Calculated properties

Formula & Symmetry & Method & Result \\
\hline
V3P2O8 & P4332, No. 212 & r²SCAN+U & volume of the unit cell (52 atoms) 540.8 Å³; volume per atom 10.40 Å³ \\
Ga8As7N & F-43m & r2SCAN & volume of the unit cell (Z = 4) 1352 Å³; volume per atom 21.12 Å³ \\
α-LiIO3 & - & LDA & volume of the unit cell (Z = 2) 119.9 Å³ \\
Cs2AuInF6 (cesium gold indium fluoride) & Fm-3m, No. 225 & r2SCAN & volume of the unit cell (40 atoms) 760.8 Å³; volume per atom 19.02 Å³ \\
In2Al4O9 & P-3c1 & r2SCAN & volume of the unit cell 294.9 Å³; number of formula units Z 2 \\
K3CoTi7O17 (potassium cobalt titanium oxide) & Cm, No. 8 & PBE+U & volume of the unit cell 725.2 Å³; number of formula units Z 2; volume per atom 12.95 Å³ \\
Ba2GdInTe5 (barium gadolinium indium telluride) & Cmc21, No. 36 & HSEsol & volume of the unit cell 1279 Å³; number of atoms in the cell 36 \\
Sn3TeSe6 & P21/m, No. 11 & r²SCAN+rVV10 & volume of the unit cell 559.0 Å³; number of formula units Z 2 \\
Se & Pm-3m & PBE+D3 & volume of the unit cell 22.28 Å³; number of atoms in the cell 1; volume per atom 22.28 Å³ \\
PdCo2Ge2 (palladium cobalt germanide) & P4/mbm, No. 127 & CHGNet 0.3.0 (machine-learned potential) & volume of the unit cell 130.9 Å³; number of atoms in the cell 10 \\
ZnGeN2 & R-3m, No. 166 & PET-MAD-S 1.6 (machine-learned potential) & volume of the unit cell (hexagonal axes) 113.8 Å³; number of formula units Z 3 \\
Mn3CuZn4 & Cmmm & PBEsol & volume of the unit cell 202.4 Å³; number of atoms in the cell 16 \\
Al2PbCGe & P3m1, No. 156 & PBE & volume of the unit cell 96.43 Å³; number of formula units Z 1; volume per atom 19.29 Å³ \\
intermetallic Ru2PtAg & R3m, No. 160 & PBEsol & volume of the unit cell (hexagonal axes, 12 atoms) 174.8 Å³ \\
CsMn2Zn2Sb3 & P63/mmc & r²SCAN+rVV10 & volume of the unit cell 446.1 Å³; number of formula units Z 2 \\
NASICON-type NaHf2As3O12 & - & r²SCAN+rVV10 & volume of the unit cell (hexagonal axes) 1651 Å³; number of formula units Z 6 \\